Computed values

According to MACE-MPA-0 (machine-learned potential), tetragonal Al1 Nb1 O6 Pb2 [#123] has a volume of the unit cell of 128.1 Å³ and a number of atoms in the cell of 10.
At the HSE06 hybrid DFT level, orthorhombic Be1 Mg2 S2 Te1 [#36] shows a volume of the unit cell (Z = 4) of 539.5 Å³ and a volume per atom of 22.48 Å³.
At the HSE06 hybrid DFT level, CuFeO2 [I213] shows a unit cell volume (48 atoms) of 805.0 Å³.
According to GGA-PBEsol, Ga2AlN3 [P63mc] has a unit cell volume (12 atoms) of 132.9 Å³ and a volume per atom of 11.07 Å³.